DFT (r2SCAN) predicts that Hg4K3 (space group Immm, orthorhombic) has a DOS at the Fermi level of 0.50 per eV per atom.
DFT (r2SCAN) gives Ru2TaZr (space group Fm-3m, cubic) an electron MFP at 300 K of 4.727 nm.